Calculated properties

## Ba2SrHf3O9 in P-3m1
DFT (PBE) results
volume of the unit cell: 219.2 Å³
number of atoms in the cell: 15

## Bi2 O6 Ti1 Zn1 in P2
r²SCAN+D4 results
volume of the unit cell: 188.9 Å³
number of atoms in the cell: 10

## hcp Mg in P63/mmc
DFT (PBE) results
volume of the unit cell (2 atoms): 45.89 Å³

## CdI2-type VBr2 in P-3m1
PET-OMat-S+D3(BJ) (machine-learned potential) results
remark: not the ground state
volume of the unit cell (Z = 1): 74.22 Å³
volume per atom: 24.74 Å³

## As2 Be2 Sr1 in P-3m1
DFT (r2SCAN) results
volume of the unit cell: 95.60 Å³
number of atoms in the cell: 5

## O4 P1 Tm1 in I41/amd
DFT (r2SCAN) results
volume of the unit cell (Z = 4): 275.0 Å³

## B4 Mn1 Mo1 V2 in Pmm2
DFT (r2SCAN) results
volume of the unit cell (8 atoms): 74.00 Å³

## C2 Ge2 Pb1 Si3 in Amm2
DFT (r2SCAN) results
volume of the unit cell: 274.4 Å³
number of formula units Z: 2